As<sub>4</sub>Nb<sub>5</sub>Pd<sub>4</sub> (space group I4/m) by r²SCAN => absorption cross section per unit volume of a small sphere in water from 400 to 700 nm 13 μm²/μm³, absorption cross section per unit volume of a small sphere in water from 700 to 1350 nm 4.7 μm²/μm³